DFT results

compound  symmetry  case  functional  remark  result
La$_{2}$CoIrO$_{6}$  P2$_{1}$/c, No. 14  (001)-oriented surface, terminated by La$_{2}$O$_{2}$ over 2 O  DFT (r2SCAN)  -  vacuum work function 2.3 eV
Cu2TeSe3  Cc  holes  r2SCAN+SOC  The undoped crystal's own electrons and holes change the coefficient by 10 μV/K or more up to 10¹⁹ per cm³ at 600 K and up to 10²⁰ at 900 K, and the second set's often at heavier doping and lower temperature too. Those values hang on the gap, and on giving electrons and holes the same relaxation time. r2SCAN usually makes a gap too narrow. HSE06 gives these bands a gap of 0.97 eV  thermopower S with 1e+18 carriers/cm³ at 900 K 4 μV K⁻¹; thermopower S with 1e+19 carriers/cm³ at 900 K 99 μV K⁻¹; thermopower S with 1e+20 carriers/cm³ at 900 K 329 μV K⁻¹; thermopower S with 1e+21 carriers/cm³ at 900 K 177 μV K⁻¹
MgGa$_{2}$S$_{4}$  I$\bar{4}$2m, No. 121  -  DFT (r2SCAN)  -  ΔE$_{hull}$ 23 meV per atom; E$_{coh}$ per atom 3.80 eV atom⁻¹; crystal density 3.15 g cm⁻³
AlN  -  carbon substituting for nitrogen  r2SCAN with HSE06 band edges  -  zero-phonon line (ZPL) for electron capture at q = 0 3.70 eV; avg. phonon energy (e⁻ capture at q = 0) 83 meV; photoluminescence peak energy for radiative recombination of a conduction-band electron with the defect in charge state 0 3.06 eV
Ti$_{4}$Nb$_{2}$In$_{3}$C$_{3}$  C2/c, No. 15  -  DFT (r2SCAN)  -  niobium electric field gradient (V$_{zz}$) 5.38 ×10²¹ V/m²; asymmetry parameter of the electric field gradient at Nb 0.14; magnitude of C$_{Q}$(Nb) 41.7 MHz; highest-frequency Nb NQR line 6.93 MHz
BaAlTaO$_{5}$  C2/c, No. 15  mobile electrons  HSE06+SOC  -  thermopower S with 1e+18 carriers/cm³ at 300 K -712 μV K⁻¹; thermopower S with 1e+19 carriers/cm³ at 300 K -514 μV K⁻¹; thermopower S with 1e+20 carriers/cm³ at 300 K -316 μV K⁻¹; thermopower S with 1e+21 carriers/cm³ at 300 K -119 μV K⁻¹
ZnSnSb$_{2}$(110)/As$_{2}$Se$_{3}$(010) stack  -  -  r2SCAN+rVV10 with HSE06 band edges  -  valence-band edge of the film above that of the substrate 1.13 eV; conduction-band edge of the film above that of the substrate -0.47 eV
Ag16Mg7SnGe8Se32  P-4  (210) surface  DFT (r2SCAN)  -  surface energy σ 0.4 J m-2